Computed values

r2SCAN+rVV10 gives amorphous 80.2In₂O₃–19.8SiO₂ (mol%) (remark: a learned potential made the glass) a mean Born effective charge of indium of 3.25 e, a mean Born effective charge of oxygen of -2.10 e and a mean Born effective charge of silicon of 3.24 e.
r2SCAN meta-GGA gives D023 Al₃Ti a density of states at the Fermi level of 0.32 per eV per atom.